Formula & Symmetry & Case & Functional & Remark & Surface energy γ [J m-2] \\
\hline
La2ZnIrO6 & P21/c & (010) surface, 8.6 Å film & PET-OMat-S (machine-learned potential) & - & 1.12 \\
BaMgAu2Zn & I-4m2 & (100) surface, 4.3 Å film & r2SCAN+SOC & doubtful: it includes the strain energy of another functional's geometry & 0.76 \\
(103) ordered Mg0.25Cd0.75Se surface & I-42m & - & r²SCAN & - & 0.58 \\
(103) CdLi6Mg2Si3Te12 surface & I-4 & - & r²SCAN & - & 0.34 \\
(110) PtRh4Ta5 surface & P4/mmm & 4.0 Å thick & LDA & doubtful: it includes the strain energy of another functional's geometry & 3.15 \\
(110) PtRh4 surface & I4/m & 8.5 Å thick & GGA-PBEsol & - & 2.94 \\
(0001) CuPt2 surface & P-3m1 & - & r²SCAN & - & 1.11 \\
(001) F3Sn surface & Fm-3m & 4.3 Å thick & HSE & - & 0.25 \\
(100) H4NiRb2 surface & I4/mmm & 14.6 Å thick & PET-OMat-S (machine-learned potential) & - & 0.21 \\
(0001) Mo2TaTi2 surface & R-3m & 4.6 Å thick & LDA (VWN) & doubtful: it includes the strain energy of another functional's geometry & 2.42 \\
TiMo2ZnC2 & P63/mmc & (10-12) surface & r²SCAN & - & 2.34 \\
(02-21) gamma2-Al8Mn5 surface & R3m & - & r²SCAN & - & 1.53 \\
Hf2AlGe3 & Amm2 & (115) surface & r²SCAN & - & 1.57 \\
(10-10) NbPdSi surface & P-62m & 14.8 Å thick & LDA & doubtful: it includes the strain energy of another functional's geometry & 2.43 \\
(210) Mg6O8Ti surface & Fm-3m & - & r2SCAN+rVV10 & - & 1.89 \\
C18H12Dy2O14 & P-1 & (110) surface, ending in H (out of HO) over O (out of HO), half a plane of H, H (out of HO), O (out of HO) and 2 C & r2SCAN+rVV10 & - & 0.39 \\
(100) Cd3O7Ti2 surface & Cmc21 & - & r²SCAN & - & 1.01 \\
LuAP (AlLuO3) & - & (121) slab & r²SCAN & - & 1.74 \\
(11-20) AuK3S2 surface & R-3c & - & r²SCAN & - & 0.25 \\
(001) VZn4Zr surface & P4/mmm & - & r²SCAN & - & 1.35 \\
(010) GaGe2Na6 surface & C2/m & - & r2SCAN+rVV10 & perhaps lowered by a distortion & 0.23 \\
(11-1) CuNdTe2 surface & P21/c & - & r2SCAN+rVV10 & - & 0.49 \\
(11-20) ordered Hg0.5Zn0.5S0.75Te0.25 surface & P3m1 & 8.1 Å thick & LDA & doubtful: it includes the strain energy of another functional's geometry & 0.21 \\
Sc3BC3 & P4/mmm & (110) surface, 4.7 Å film & r²SCAN & - & 1.25 \\
(110) KO3Pa surface & Pm-3m & - & r²SCAN & - & 1.05 \\
(101) InMg3Pd4 surface & I4/mmm & outermost layer half a plane of Mg, subsurface Pd, Mg, Pd and In & r²SCAN & - & 1.31 \\
(10-10) Ag3Pd surface & P63/mmc & 9.8 Å thick & HISS & doubtful: it includes the strain energy of another functional's geometry & 0.91 \\
(100) Sb2Sc3Te surface & C2/m & 14.5 Å thick & HSE & doubtful: it includes the strain energy of another functional's geometry & 0.51 \\
(20-23) PdSiTh surface & P63mc & - & r²SCAN & - & 1.52 \\
ZrAuIn & P-62m & (10-10) surface, 12.4 Å film & r²SCAN & - & 1.55 \\
(100) A15 Mo3Pt surface & - & outermost layer half a plane of Mo, subsurface Mo2Pt & r²SCAN & - & 2.92 \\
(100) AlCsTe2 surface & C2/c & 11.1 Å thick & MS0 & doubtful: it includes the strain energy of another functional's geometry & 0.17 \\